{"formula": "Ta3W3Mo2", "sg": "Immm", "case": "(010) surface, 11.3 Å film", "xc": "hybrid DFT (HSE06)", "calculated E_gap [eV]": 0.00}
{"formula": "rutile HfO2", "sg": "P42/mnm", "case": "Sc on Hf's site", "xc": "r2SCAN with HSE06 band edges", "remark": "further charges may be stable", "unpaired-spin count for q = 0": 1, "unpaired-spin count for q = -1": 0.00}